First-principles data

We ran r2SCAN+rVV10 on CsKSiSeS₂ (space group C2/m, #12) and found that its electron density-of-states effective mass is 1.3 m_e, its effective density of states for electrons at T = 300 K is 3.8e+19 cm^-3, its CB1–CB2 separation is 0.70 eV, its effective hole mass is 2.7 m_e, its m*_DOS,h is 2.7 m_e and its effective DOS Nv (T = 300 K) is 1.1e+20 cm^-3.